Computed values

Calculations on melilite-type Y2Be2SiO7 with the RPA on formation and cohesion (on r2SCAN's orbitals) yield a RPA formation energy of -3.50 eV per atom and a RPA cohesive energy of 6.55 eV per atom.